Simulation summary

Compound, Space group, Method, Result
Hf2Co3Ru, R-3m, r2SCAN, size of the spin moment per hafnium atom with spin-orbit interaction included 0.22 Bohr magnetons; size of the spin moment per cobalt atom with spin-orbit interaction included 1.59 Bohr magnetons; size of the spin moment per ruthenium atom with spin-orbit interaction included 0.56 Bohr magnetons; total spin moment M_spin with spin–orbit coupling (SOC) 4.30 μB per formula unit
Bi2MnFeO6, P1, r²SCAN+U, size of the spin moment per manganese atom with spin-orbit interaction included 3.31 Bohr magnetons; size of the spin moment per iron atom with spin-orbit interaction included 3.89 Bohr magnetons